We ran r2SCAN+rVV10 on NaAgC5O5·2H2O (space group Pbcm, #57) and found that its first-neighbor distance r(H–O) is 0.97 Å, its first-neighbor distance r(C–O) is 1.24 Å, its first-neighbor distance r(Ag–O) is 2.32 Å and its first-neighbor distance r(Na–O) is 2.33 Å.